When Sn3La5 (space group P63/mcm) is calculated with r2SCAN+rVV10, the largest atomic moment is 0.32 μB, the magnetisation is 0.12 T, the size of the spin polarisation at Fermi level is 59 % and the lead of parallel spins over the best other order is 22 meV per magnetic atom.
When SiGeC14 (space group Imm2) (+1.5% biaxial strain in (100), no Poisson relaxation) is calculated with WC, the calculated smallest direct gap is 1.219 eV.
We ran HSE06 on MoYBO6 (space group P21) and found that its calculated band gap is 4.70 eV.
In the lab, W (Im-3m) shows a bulk modulus of 323.2 GPa (bcc). When W (space group Im-3m) is calculated with PBEsol, the bulk modulus is 328 GPa.
When Sb2OCl8 (space group P1) is calculated with r2SCAN+D4, the density is 3.02 g/cm³ and the energy above competing phases is 21 meV/atom.
We ran DD-r2SCANH with spin-orbit coupling on 3C-gallium phosphide and found that its excess of the least direct gap over the band gap by DD-r2SCANH is 0.58 eV.
We ran r2SCAN+rVV10 on Cr6InTl3Rb2O24 (space group Cm) and found that its density is 4.56 g/cm³, its energy above competing phases is 6 meV/atom and its cohesive energy is 4.57 eV/atom.
We ran r2SCAN on BaCd2GeSi (space group I4mm) and found that its net magnetic moment is 0.00 μB per atom.